First-principles data

Q: What does r²SCAN give for KCuMnS2 (potassium copper manganese sulfide) (Cmme)?
A: The energy above the hull (EAH) is 17 meV atom⁻¹, the cohesive energy is 3.80 eV per atom and the density is 3.39 g/cm³.

Task: estimate the r2SCAN+rVV10 result for CH4AgClN2S (Pbca).
Answer: energy above the hull (EAH) 77 meV atom⁻¹, cohesive energy 3.79 eV per atom and density 2.99 g/cm³

Q: What does r2SCAN+U+rVV10 give for MgFe2I8 (C2/m)?
A: The energy above the hull (EAH) is 84 meV atom⁻¹, the density is 4.52 g/cm³ and the formation enthalpy with spin-orbit coupling is -0.474 eV per atom.

Task: estimate the r²SCAN result for GeHg2O4 (Fddd).
Answer: energy above the hull (EAH) 2 meV atom⁻¹, cohesive energy 3.32 eV per atom, density 8.60 g/cm³ and formation enthalpy with spin-orbit coupling -1.004 eV per atom

Task: estimate the r²SCAN result for RbBaNpO4 (rubidium barium neptunium oxide) (I4mm).
Answer: energy above the hull (EAH) 0.0 meV atom⁻¹, cohesive energy 5.64 eV per atom, density 6.65 g/cm³ and formation enthalpy with spin-orbit coupling -3.016 eV per atom

Q: What does r2SCAN+rVV10 give for CuNpCl5 (copper neptunium chloride) (C2/c)?
A: The energy above the hull (EAH) is 72 meV atom⁻¹, the cohesive energy is 3.95 eV per atom, the density is 4.03 g/cm³ and the formation enthalpy with spin-orbit coupling is -1.713 eV per atom.

Q: What does r²SCAN give for PrCoGe (P4/nmm)?
A: The energy above the hull (EAH) is 35 meV atom⁻¹, the density is 7.34 g/cm³ and the total magnetization excluding 4f moments is 0.00 μB per formula unit.

Task: estimate the r²SCAN result for Pb2(SO4)F2 (C2/c).
Answer: energy above the hull (EAH) 0.0 meV atom⁻¹, cohesive energy 4.33 eV per atom, density 6.98 g/cm³ and formation enthalpy with spin-orbit coupling -1.830 eV per atom
As measured, it has a density of 6.96 g/cm³ (grandreefite, single crystal, calculated from X-ray cell).

Task: estimate the r²SCAN result for CsIrZnH6 (P312).
Answer: energy above the hull (EAH) 0.0 meV atom⁻¹, cohesive energy 2.87 eV per atom, density 5.42 g/cm³ and formation enthalpy with spin-orbit coupling -0.283 eV per atom

Q: What does r²SCAN give for Fr2TlInF6 (francium thallium indium fluoride) (Fm-3m)?
A: The energy above the hull (EAH) is 0.0 meV atom⁻¹, the density is 6.77 g/cm³ and the formation enthalpy with spin-orbit coupling is -2.728 eV per atom.

Q: What does r2SCAN+U give for CoF2 (cobalt fluoride) (P42/mnm)?
A: The energy above the hull (EAH) is 0.0 meV atom⁻¹ and the density is 4.59 g/cm³.
Experimentally, it has a density of 4.592 g/cm³ (rutile, 298 K, X-ray density).

Q: What does r²SCAN give for Al2CaH4O8Si (I41/a)?
A: The energy above the hull (EAH) is 4 meV atom⁻¹, the cohesive energy is 5.35 eV per atom and the density is 2.98 g/cm³.
In the lab, Al2CaH4O8Si (I41/a) shows a density of 2.8 g/cm³ (chantalite, tetragonal).